According to r²SCAN shifted to the HSE06 gap, magnesium silicon diphosphide (Pna21, no. 33) has a refractive index at 589 nm (along a) of 3.02, a refractive index at 589 nm (along b) of 2.97 and a refractive index at 589 nm (along c) of 3.02.

At the HSE06 hybrid DFT level, Na2Cd3Cl8 (C2/m) shows a calculated band gap of 5.1 eV.

According to r2SCAN meta-GGA, Sc2HfTiSn2 (P-4m2, no. 115) has a volume of 22 Å³ per atom.

According to HSE06 with r²SCAN's spin-orbit shift, PtSTe on PtTeS (remark: unreliable, as it has next to no gap) has a calculated lower sheet's gap of 1.23 eV and a calculated upper sheet's gap of 1.23 eV.

According to r²SCAN+rVV10, Ni5Rh6 (P-1) has a largest atomic moment of 0.97 μB, a magnetisation of 0.69 T, a size of the spin polarisation at Fermi level of 12 % and a lead of parallel spins over the best other order of 18 meV per magnetic atom.

According to r2SCAN meta-GGA, the (110) surface plane of C15 GdIr2 (terminated by a half-occupied layer of Ir, with GdIr beneath) has an outer atoms move out from slab middle (Ir) of -0.27 Å.

At the SevenNet-0+D3(BJ) (machine-learned potential) level, the Zn_Bi defect in mullite-type Bi2Al4O9 (1 in every 4 substituted) shows a substitution energy of 1.6 eV.

At the HSE06 hybrid DFT level, V5Pd (Cmmm, no. 65) (at 1.5 gigapascals) shows a lowest optical phonon at the zone centre (negative if imaginary) of 152.8 cm⁻¹.

At the r2SCAN meta-GGA level, sodium hexafluoroplatinate(IV) (P321, no. 150) shows a formation energy of -2.3 eV per atom.

According to r²SCAN+rVV10, Te2Se3Br (P-1, no. 2) has a density of 5.00 g/cm³, an energy above competing phases of 40 meV/atom and a cohesive energy of 2.49 eV/atom.

According to MACE-MPA-0 (machine-learned potential), InPtAl5 (P4/mmm, no. 123) has a volume of 18 Å³ per atom.

According to r²SCAN+rVV10, C26H36Al2Cl6N2 (P-1, no. 2) has a mean Bader charge (N) of -1.44 e, a mean Bader charge (H) of 0.03 e, a mean Bader charge (Al) of 2.47 e, a mean Bader charge (C) of 0.07 e and a mean Bader charge (Cl) of -0.82 e.